DFT results

r2SCAN predicts that hexagonal U2NiIr3 (P63/mmc) has a volume of the unit cell of 203.6 Å³ and a number of formula units Z of 2.
r2SCAN gives orthorhombic Sc4Te3 (Cmmm) a volume of the unit cell of 374.9 Å³, a number of atoms in the cell of 14 and a volume per atom of 26.78 Å³.
r2SCAN gives orthorhombic MnFe2Sn3 (Cmmm) a volume of the unit cell of 224.5 Å³ and a number of atoms in the cell of 12.
HSE12s gives NbMoWPt2Si6 (Cm) a volume of the unit cell (Z = 2) of 313.9 Å³ and a volume per atom of 14.27 Å³.